DFT results

r²SCAN gives CuRhS2 (#11) a field gradient Vzz (Cu) of -9.64 ×10²¹ V/m², a field gradient's asymmetry (Cu) of 0.11, a quadrupole coupling size (Cu) of 51.3 MHz, a highest NQR line (Cu) of 25.7 MHz, a field gradient Vzz (Rh) of 4.85 ×10²¹ V/m² and a field gradient's asymmetry (Rh) of 0.06.

r²SCAN gives Sr6CaMg5 (#65) a field gradient Vzz (Ca) of 0.16 ×10²¹ V/m², a field gradient's asymmetry (Ca) of 0.44, a quadrupole coupling size (Ca) of 0.155 MHz and a highest NQR line (Ca) of 0.033 MHz.

r2SCAN+rVV10 predicts that Tl3Cr2SbSe6 (#12) has a field gradient Vzz (Cr) of 0.44 ×10²¹ V/m², a field gradient's asymmetry (Cr) of 0.53, a quadrupole coupling size (Cr) of 1.59 MHz, a highest NQR line (Cr) of 0.831 MHz, a field gradient Vzz (Sb) of -1.67 ×10²¹ V/m² and a field gradient's asymmetry (Sb) of 0.42.

r2SCAN+rVV10 gives Na2ZrTe2Se (#12) a field gradient Vzz (Zr) of -1.24 ×10²¹ V/m², a field gradient's asymmetry (Zr) of 0.24, a quadrupole coupling size (Zr) of 5.26 MHz, a highest NQR line (Zr) of 1.56 MHz, a field gradient Vzz (Te) of -7.00 ×10²¹ V/m² and a field gradient's asymmetry (Te) of 0.14.

r2SCAN+rVV10 gives Pt2SnTe3 (#164) a field gradient Vzz (Te) of 5.95 ×10²¹ V/m² and a field gradient's asymmetry (Te) of 0.84.

r2SCAN+rVV10 gives Cs2NbI4F2 (#139) a field gradient Vzz (F) of 0.46 ×10²¹ V/m² and a field gradient's asymmetry (F) of 0.00.

r2SCAN+rVV10 gives VSe3 (#11) a field gradient Vzz (V) of 8.04 ×10²¹ V/m², a field gradient's asymmetry (V) of 0.13, a quadrupole coupling size (V) of 10.1 MHz and a highest NQR line (V) of 2.16 MHz.

r²SCAN gives Ta2V3Sn (#194) a field gradient Vzz (Ta) of -9.44 ×10²¹ V/m², a field gradient's asymmetry (Ta) of 0.00, a quadrupole coupling size (Ta) of 723 MHz, a highest NQR line (Ta) of 155 MHz, a field gradient Vzz (V) of 2.12 ×10²¹ V/m² and a field gradient's asymmetry (V) of 0.90.

r2SCAN+rVV10 gives FrBi2S4 (#2) a field gradient Vzz (Fr) of 9.73 ×10²¹ V/m² and a field gradient's asymmetry (Fr) of 0.47.

r2SCAN+U gives CoAl3O6 (R3) a field gradient Vzz (Co) of -0.21 ×10²¹ V/m², a field gradient's asymmetry (Co) of 0.00, a quadrupole coupling size (Co) of 2.08 MHz and a highest NQR line (Co) of 0.446 MHz.

r2SCAN+rVV10 gives Cs2LiLuCl6 (#225) a field gradient Vzz (Cs) of 0.00 ×10²¹ V/m², a field gradient Vzz (Li) of 0.00 ×10²¹ V/m², a field gradient Vzz (Lu) of 0.00 ×10²¹ V/m², a field gradient Vzz (Cl) of 5.15 ×10²¹ V/m², a field gradient's asymmetry (Cl) of 0.00 and a quadrupole coupling size (Cl) of 10.2 MHz.

r2SCAN+rVV10 predicts that Rb2TeI4 (#139) has a field gradient Vzz (I) of 49.5 ×10²¹ V/m², a field gradient's asymmetry (I) of 0.14, a quadrupole coupling size (I) of 823 MHz and a highest NQR line (I) of 246 MHz.

r2SCAN+rVV10 predicts that Pa2SeCl8 (#12) has a field gradient Vzz (Pa) of -25.7 ×10²¹ V/m², a field gradient's asymmetry (Pa) of 0.58, a field gradient Vzz (Se) of 4.25 ×10²¹ V/m² and a field gradient's asymmetry (Se) of 0.13.

r2SCAN+U predicts that FePaGe2O8 (#119) has a field gradient Vzz (Fe) of 4.84 ×10²¹ V/m² and a field gradient's asymmetry (Fe) of 0.00.

r²SCAN gives NiPdP (P-62m) a field gradient Vzz (Ni) of -1.38 ×10²¹ V/m², a field gradient's asymmetry (Ni) of 0.33, a quadrupole coupling size (Ni) of 5.39 MHz and a highest NQR line (Ni) of 2.74 MHz.

r²SCAN gives Ti6C4As (#63) a field gradient Vzz (As) of -4.99 ×10²¹ V/m², a field gradient's asymmetry (As) of 0.65, a quadrupole coupling size (As) of 37.5 MHz and a highest NQR line (As) of 20.0 MHz.

r²SCAN gives PdCuAs (I4mm) a field gradient Vzz (Cu) of -1.14 ×10²¹ V/m², a field gradient's asymmetry (Cu) of 0.00, a quadrupole coupling size (Cu) of 6.05 MHz, a highest NQR line (Cu) of 3.02 MHz, a field gradient Vzz (As) of -6.17 ×10²¹ V/m² and a field gradient's asymmetry (As) of 0.00.

r²SCAN predicts that HgAl2S4 (I-4) has a field gradient Vzz (S) of -7.71 ×10²¹ V/m², a field gradient's asymmetry (S) of 0.23, a quadrupole coupling size (S) of 12.9 MHz and a highest NQR line (S) of 6.53 MHz.

r²SCAN predicts that La2Pd4Zn3Al (#115) has a field gradient Vzz (La) of -1.36 ×10²¹ V/m², a field gradient's asymmetry (La) of 0.07, a quadrupole coupling size (La) of 6.76 MHz, a highest NQR line (La) of 1.45 MHz, a field gradient Vzz (Al) of -0.90 ×10²¹ V/m² and a field gradient's asymmetry (Al) of 0.00.

r²SCAN predicts that RhPS (#198) has a field gradient Vzz (Rh) of -4.14 ×10²¹ V/m², a field gradient's asymmetry (Rh) of 0.00, a field gradient Vzz (P) of 9.58 ×10²¹ V/m², a field gradient's asymmetry (P) of 0.00, a field gradient Vzz (S) of 8.23 ×10²¹ V/m² and a field gradient's asymmetry (S) of 0.00.

r²SCAN gives K2IrTe3O12 (#12) a field gradient Vzz (K) of 0.39 ×10²¹ V/m², a field gradient's asymmetry (K) of 0.62, a quadrupole coupling size (K) of 0.574 MHz and a highest NQR line (K) of 0.305 MHz.

r²SCAN predicts that MgSnMoO6 (#102) has a field gradient Vzz (Mo) of -2.94 ×10²¹ V/m², a field gradient's asymmetry (Mo) of 0.79, a quadrupole coupling size (Mo) of 1.56 MHz and a highest NQR line (Mo) of 0.428 MHz.

r2SCAN+rVV10 predicts that Rb2LiUTe4 (#10) has a field gradient Vzz (Li) of 0.014 ×10²¹ V/m², a field gradient's asymmetry (Li) of 0.27, a quadrupole coupling size (Li) of 0.013 MHz and a highest NQR line (Li) of 0.007 MHz.

r²SCAN gives V2Pd6Au (#12) a field gradient Vzz (V) of -1.33 ×10²¹ V/m², a field gradient's asymmetry (V) of 0.58, a quadrupole coupling size (V) of 1.68 MHz and a highest NQR line (V) of 0.347 MHz.

r²SCAN gives InTaO4 (I41md) a field gradient Vzz (In) of 9.46 ×10²¹ V/m², a field gradient's asymmetry (In) of 0.95, a quadrupole coupling size (In) of 177 MHz, a highest NQR line (In) of 27.2 MHz, a field gradient Vzz (Ta) of -15.1 ×10²¹ V/m² and a field gradient's asymmetry (Ta) of 0.92.

r²SCAN predicts that Mg3Rh3CuZn2 (#189) has a field gradient Vzz (Mg) of 0.60 ×10²¹ V/m², a field gradient's asymmetry (Mg) of 0.88, a quadrupole coupling size (Mg) of 2.88 MHz, a highest NQR line (Mg) of 0.776 MHz, a field gradient Vzz (Rh) of -10.2 ×10²¹ V/m² and a field gradient's asymmetry (Rh) of 0.03.

r2SCAN+rVV10 predicts that CsThBr5 (#15) has a field gradient Vzz (Cs) of -3.41 ×10²¹ V/m², a field gradient's asymmetry (Cs) of 0.49, a quadrupole coupling size (Cs) of 0.283 MHz, a highest NQR line (Cs) of 0.059 MHz, a field gradient Vzz (Th) of 43.7 ×10²¹ V/m² and a field gradient's asymmetry (Th) of 0.31.

r2SCAN+rVV10 gives Ba6Pt2Cu (#12) a field gradient Vzz (Cu) of -0.83 ×10²¹ V/m², a field gradient's asymmetry (Cu) of 0.78, a quadrupole coupling size (Cu) of 4.42 MHz and a highest NQR line (Cu) of 2.42 MHz.

r2SCAN+rVV10 gives Fr2KGdI6 (#225) a field gradient Vzz (Fr) of 0.00 ×10²¹ V/m², a field gradient Vzz (K) of 0.00 ×10²¹ V/m², a field gradient Vzz (Gd) of 0.00 ×10²¹ V/m², a field gradient Vzz (I) of 9.17 ×10²¹ V/m², a field gradient's asymmetry (I) of 0.00 and a quadrupole coupling size (I) of 153 MHz.

r2SCAN+U predicts that CaLaMnFeO6 (#7) has a field gradient Vzz (Fe) of 0.27 ×10²¹ V/m² and a field gradient's asymmetry (Fe) of 0.98.

r2SCAN+rVV10 gives In2TeSe2 (#12) a field gradient Vzz (Te) of 16.4 ×10²¹ V/m² and a field gradient's asymmetry (Te) of 0.27.

r2SCAN+rVV10 gives RbGdS2 (#166) a field gradient Vzz (Rb) of -6.46 ×10²¹ V/m², a field gradient's asymmetry (Rb) of 0.00, a quadrupole coupling size (Rb) of 20.8 MHz, a highest NQR line (Rb) of 10.4 MHz, a field gradient Vzz (Gd) of 5.09 ×10²¹ V/m² and a field gradient's asymmetry (Gd) of 0.01.